compound  space group  method  remark  result
rhombohedral Ba-Sr-Pt-Ga compound BaSrPtGa  R3m, rhombohedral  LDA  doubtful: it relaxed to a cell whose proportions differ from the given one's by over 8%  volume of the conventional unit cell (hexagonal axes, Z = 3) 385.5 Å³
orthorhombic RhAgGeS4  Imma, orthorhombic  r2SCAN  -  volume of the conventional unit cell (Z = 4) 526.8 Å³
TaVC2  P-6m2  r2SCAN  -  volume of the conventional unit cell (4 atoms) 47.62 Å³
trigonal Cd4Hg2Se3Te3  P3m1, trigonal  PET-MAD-S 1.6 (machine-learned potential)  -  volume of the conventional unit cell (Z = 1) 386.1 Å³